Simulation summary

MACE-MPA-0 (machine-learned potential) predicts that HgMnSe$_2$ (R$\bar{3}$m, no. 166) has a formation energy of -0.37 eV/atom.

r2SCAN predicts that MnDyB$_4$ (Pbam, no. 55) has a formation energy of -0.68 eV/atom.

r2SCAN gives Mg$_2$RbCsP$_2$ (P4/nmm, no. 129) a formation energy of -0.79 eV/atom.

r2SCAN+U+rVV10 gives Co$_2$AgCs$_3$Br$_8$ (P$\bar{3}$m1, no. 164) a formation energy of -1.25 eV/atom.